When IrMgNbOs in F-43m is calculated with r²SCAN, the mass density is 13.52 g/cc, the formation energy with respect to competing phases is -16 meV atom⁻¹, the E_coh is 6.29 eV atom⁻¹ and the density of states at the Fermi level is 0.02 per eV per atom.